First-principles data

ErNaCl4 in #13
functional: r²SCAN+rVV10
elastic constant (C46): -0.9 GPa

ScNiLa2S5 in #36
functional: DFT (r2SCAN)
elastic constant (C11): 157 GPa
elastic constant (C12): 53.1 GPa
elastic constant (C13): 58.2 GPa
elastic constant (C22): 143 GPa
elastic constant (C23): 54.6 GPa
elastic constant (C33): 116 GPa

Y3Rh4B4C3 in I4/mmm
functional: DFT (r2SCAN)
elastic constant (C11): 277 GPa
elastic constant (C12): 154 GPa
elastic constant (C13): 137 GPa
elastic constant (C33): 321 GPa
elastic constant (C44): 46.0 GPa
elastic constant (C66): 141 GPa

C22H32Na2O16 in #2
functional: r²SCAN+rVV10
elastic constant (C24): 5.1 GPa
elastic constant (C25): 1.8 GPa
elastic constant (C26): 9.6 GPa
elastic constant (C34): 0.3 GPa
elastic constant (C35): 1.5 GPa
elastic constant (C36): 2.4 GPa

P2TeSe6 in #146
functional: r²SCAN+rVV10
elastic constant (C15): -4.8 GPa

CuPd9Sc2 in #123
functional: DFT (r2SCAN)
elastic constant (C11): 198 GPa
elastic constant (C12): 146 GPa
elastic constant (C13): 145 GPa
elastic constant (C33): 204 GPa
elastic constant (C44): 81.8 GPa
elastic constant (C66): 81.8 GPa

kröhnkite-type Na2Cd(SeO4)2·2H2O
functional: DFT (r2SCAN)
elastic constant (C11): 66.4 GPa
elastic constant (C12): 29.5 GPa
elastic constant (C13): 32.3 GPa
elastic constant (C22): 65.5 GPa
elastic constant (C23): 21.2 GPa
elastic constant (C33): 57.2 GPa

BiMg2BaSb in #156
functional: r²SCAN+rVV10 and r²SCAN
elastic constant (C11): 74.3 GPa
elastic constant (C12): 22.0 GPa
elastic constant (C13): 21.8 GPa
elastic constant (C33): 70.8 GPa
elastic constant (C44): 29.5 GPa
elastic constant (C14): 7.8 GPa

RhRu2YC in #123
functional: DFT (r2SCAN)
elastic constant (C11): 428 GPa
elastic constant (C12): 129 GPa
elastic constant (C13): 130 GPa
elastic constant (C33): 399 GPa
elastic constant (C44): 110 GPa
elastic constant (C66): 118 GPa

ScPdCuO4 in #74
functional: DFT (r2SCAN)
elastic constant (C11): 243 GPa
elastic constant (C12): 113 GPa
elastic constant (C13): 137 GPa
elastic constant (C22): 269 GPa
elastic constant (C23): 130 GPa
elastic constant (C33): 195 GPa

Sn2GeF6 in #2
functional: DFT (r2SCAN)
elastic constant (C45): 2.4 GPa
elastic constant (C46): -0.3 GPa
elastic constant (C56): 0.7 GPa

CdSrGe in #62
functional: DFT (r2SCAN)
elastic constant (C44): 40.8 GPa
elastic constant (C55): 33.0 GPa
elastic constant (C66): 33.9 GPa

Hf7As4 in #12
functional: DFT (r2SCAN)
elastic constant (C11): 221 GPa
elastic constant (C12): 99.2 GPa
elastic constant (C13): 117 GPa
elastic constant (C22): 229 GPa
elastic constant (C23): 111 GPa
elastic constant (C33): 198 GPa

Sn3AgZr5 in #193
functional: DFT (r2SCAN)
elastic constant (C11): 207 GPa
elastic constant (C12): 89.4 GPa
elastic constant (C13): 55.9 GPa
elastic constant (C33): 218 GPa
elastic constant (C44): 48.7 GPa

C10H11NO4S in #2
functional: r²SCAN+rVV10
elastic constant (C11): 13.2 GPa
elastic constant (C12): 11.0 GPa
elastic constant (C13): 4.7 GPa
elastic constant (C22): 22.6 GPa
elastic constant (C23): 3.7 GPa
elastic constant (C33): 15.4 GPa

Sn2IrCoTa2 in #6
functional: DFT (r2SCAN)
elastic constant (C44): 89.7 GPa
elastic constant (C55): 89.8 GPa
elastic constant (C66): 84.1 GPa
elastic constant (C15): 2.9 GPa
elastic constant (C25): -0.2 GPa
elastic constant (C35): 1.1 GPa